FeCo₂InN (iron cobalt indium nitride) [P4/mmm] by HSE06 hybrid DFT (remark: doubtful; without LO-TO splitting) => top zone-centre optical mode 680 cm^-1
Ti6Si2C [P4/mmm] by HSE06 hybrid DFT (remark: without LO-TO splitting) => top zone-centre optical mode 735 cm^-1